Computed values

formula & symmetry & case & theory & result \\
\hline
La-Mg-Ga compound La$_{2}$MgGa$_{6}$ & #164 & - & r²SCAN & mean Bader charge (La) 1.35 e; mean Bader charge (Mg) 1.49 e; mean Bader charge (Ga) -0.70 e \\
ordered Hf$_{0.5}$Zr$_{0.5}$O$_{2}$ & #115 & electrons in the conduction band & HSE06 with spin–orbit coupling & Seebeck coefficient at 300 K (doping 1e+18 per cm³) -496 μV/K; Seebeck coefficient at 300 K (doping 1e+19 per cm³) -301 μV/K; Seebeck coefficient at 300 K (doping 1e+20 per cm³) -129 μV/K; Seebeck coefficient at 300 K (doping 1e+21 per cm³) -77 μV/K \\
Rh$_{2}$SbTe$_{6}$ & #6 & - & r2SCAN+rVV10 & volume 26.6 Å³/atom \\
strontium gold phosphide (Sr$_{5}$AuP) & #11 & - & r²SCAN & field gradient Vzz (P) -1.44 ×10²¹ V/m²; field gradient's asymmetry (P) 0.63 \\
lithium samarium palladium phosphide (LiSmPd$_{2}$P$_{2}$) & #164 & uniaxial strain ∥ [1$\bar{1}$00]: +2.4% & GGA-PBEsol & net moment 0.92 μB/atom \\
potassium copper titanium sulfide (KCuTiS$_{3}$) & #11 & - & r²SCAN & electrons per atom (filled shells, K 3p) 6.0; band centre from the valence band top (filled shells, K 3p) -14.19 eV; electrons per atom (filled shells, Cu 3d) 9.6; band centre from the valence band top (filled shells, Cu 3d) -2.71 eV; electrons per atom (filled shells, Ti 3d) 2.6; band centre from the valence band top (filled shells, Ti 3d) -3.31 eV \\
Ti-V-Mn compound TiVMn$_{2}$ & #123 & - & r²SCAN & magnetisation 0.21 T; spin polarisation at Fermi level -67 % \\
gold tin antimonide (Au$_{3}$SnSb$_{2}$) & #139 & - & r²SCAN & electrons per atom (filled shells, Sb 5s) 1.8; band centre from the Fermi level (filled shells, Sb 5s) -9.27 eV; electrons per atom (filled shells, Sb 5p) 3.4; band centre from the Fermi level (filled shells, Sb 5p) -3.35 eV \\
sodium calcium tungsten oxide (Na$_{2}$Ca$_{2}$WO$_{6}$) & #12 & - & r²SCAN & electron mass (at 7° from the normal to the ab plane) 2.4 m_e; electron mass (along b) 2.6 m_e; electron mass (at 7° from a) 4.0 m_e \\
potassium beryllium oxide (K$_{2}$BeO$_{2}$) & #14 & (010) surface, film 8.6 angstroms in thickness & HSE & surface electron affinity 1.21 eV \\
sodium chromium chloride (NaCrCl$_{4}$) & #15 & - & r2SCAN+U+rVV10 & electron mass (along [101]) 8.7 m_e; electron mass (at 11° from [10−1]) 9.4 m_e; electron mass (along b) 38 m_e \\
Y6BiP2S3 & C2/m & - & r²SCAN & permittivity at 633 nm (ε1) 3.6; permittivity at 633 nm (ε2) 3.5 \\
Pt-Ag compound Pt$_{6}$Ag$_{5}$ & #12 & - & r²SCAN & electrons per atom (filled shells, Pt 5d) 9.1; band centre from the Fermi level (filled shells, Pt 5d) -2.86 eV; electrons per atom (filled shells, Ag 4d) 9.8; band centre from the Fermi level (filled shells, Ag 4d) -4.40 eV \\
FePoBr6 & P-1 & - & r2SCAN+U+rVV10 & sizes of spin moments (with spin-orbit coupling, Fe) 3.65 μB \\
hexagonal Pd$_{2}$Si(0001)/cubic CoSi$_{2}$(111) & - & - & r2SCAN+rVV10 & work of separation 2.90 J/m²; shortest distance across 2.24 Å; contact potential -0.56 eV \\
C$_{3}$H$_{8}$Cl$_{5}$N$_{2}$NaO$_{2}$Os(101) slab & #2 & top layer H, then O, from the bulk band edges & HSE & surface electron affinity 4.69 eV \\